Computed values

DFT-r2SCAN predicts that a nickel interstitial defect (Ni_i) in low-pressure BMg3N3 has a binding energy of a single interstitial Ni atom of -2.69 eV, a relaxation volume of one Ni interstitial of 10.1 Å³ and a M_tot(host cell + one Ni atom) − M_tot(host cell) of 0.00 μ_B.